TaVSi2As2 (P4mm) by SevenNet-0 (machine-learned potential) => cell volume V (Z = 1) 92.73 Å³
Sc2OSe2 (C2/m) by r2SCAN+rVV10 => volume of the conventional unit cell (80 atoms) 1498 Å³
Ca2NiOs3 (P6_3/mmc) by DFT-r2SCAN => volume of the unit cell (12 atoms) 206.4 Å³
CeHg2O2F4 (P-3m1) by r2SCAN+rVV10 => unit cell volume (9 atoms) 123.9 Å³, volume per atom 13.77 Å³
L21 AuAgZn2 by DFT-r2SCAN => unit cell volume (16 atoms) 247.9 Å³
LiCrGe2O6 (C2/c) by DFT-r2SCAN => cell volume (Z = 4) 445.3 Å³
C13H13NO5 (Pc) by r2SCAN+rVV10 => cell volume V 586.2 Å³, number of atoms in the cell 64
beryllium aluminate (BeAl2O4) (P6_3mc) by DFT-r2SCAN => volume of the conventional unit cell (Z = 4) 227.4 Å³
ReCoSi (P-62m) by MACE-MPA-0 (machine-learned potential) => unit cell volume 108.5 Å³, number of atoms in the cell 9
Ti3AgN2 (P6_3/mmc) by MACE-MPA-0 (machine-learned potential) => conventional cell volume 148.4 Å³, number of formula units Z 2
Y3Ru2Au (P4/mmm) by r2SCAN+D3(BJ)+SOC => unit cell volume (Z = 1) 121.7 Å³
K4Cu2AsSb (Amm2) by PET-OMAD-S (machine-learned potential) => cell volume V 469.2 Å³, number of formula units Z 2
In4Te3 (Pnnm) by BEEF-vdW => unit cell volume (Z = 4) 992.3 Å³, volume per atom 35.44 Å³
TaNb3Co4 (I4mm) by DFT-r2SCAN => unit cell volume 225.8 Å³, number of formula units Z 2
LiSrWF8 (I-4) by r2SCAN+U => volume of the conventional unit cell (22 atoms) 289.5 Å³
Sc2Cu2Zn3 (C2/m) by r2SCAN+D3(BJ) => unit cell volume (Z = 2) 215.2 Å³, volume per atom 15.37 Å³
hcp strontium by PET-OMAD-S (machine-learned potential) => unit cell volume 104.2 Å³, number of atoms in the cell 2
ScGe3 (Cmcm) by DFT (LDA) => conventional cell volume 278.9 Å³, number of formula units Z 4
GeSn2SiO8 (Cmm2) by DFT-PBEsol => volume of the unit cell 248.1 Å³, number of formula units Z 2, volume per atom 10.34 Å³
indium (In) (Pm-3m) by DFT-PBE => volume of the unit cell 29.22 Å³, number of atoms in the cell 1, volume per atom 29.22 Å³
nickel niobate (NiNb2O6) (P4_2/mnm) by DFT-HSE06 => volume of the conventional unit cell 202.0 Å³, number of formula units Z 2, volume per atom 11.22 Å³
TaNI (P3m1) by PBE+D3(BJ) => cell volume V 227.6 Å³, number of formula units Z 4
BaGeF (R-3m) by DFT (LDA) => volume of the conventional unit cell (hexagonal axes) 410.0 Å³, number of formula units Z 6, volume per atom 22.78 Å³
BaCaO2 (P4/mmm) by DFT-r2SCAN => cell volume 72.16 Å³, number of atoms in the cell 4